Br1 Cl7 Th2 in #1 | r²SCAN+rVV10 | net magnetic moment 0.00 μB per formula unit
φ-Mn3Al10 | r²SCAN | magnetic moment per formula unit 0.00 μB
Mg2 Sc1 Zr2 in #139 | r²SCAN | net moment per formula unit 0.00 μB
C4 Ta1 Ti1 W2 in #164 | r²SCAN | magnetic moment per formula unit 0.00 μB
CsAl2I7 in I41 | GGA-PBE | magnetic moment 0.00 μB/formula unit
Cd1 Co4 Sc1 in #216 | r²SCAN | net moment 5.98 μB/formula unit
H4 Ni4 Sc1 in #87 | r²SCAN | total spin moment per formula unit 0.00 μB
Co4 In1 Mn1 Tl2 in #47 | GGA-PBEsol (remark: another spin order may be lower) | magnetic moment 5.91 μB/formula unit
Be2 Mg2 N2 O1 in #166 | r²SCAN+rVV10 | total spin moment 0.00 μB/formula unit
Sc2TaN3 in P63/mmc | r²SCAN | total spin moment 0.00 μB per formula unit
wolframite-type MnMoO4 in P2/c | RPBE (remark: in its own antiferromagnetic order) | total spin moment 0.00 μB/formula unit
As4 Cs3 Ga6 Ge7 in #216 | r²SCAN+rVV10 | magnetic moment 0.00 μB/formula unit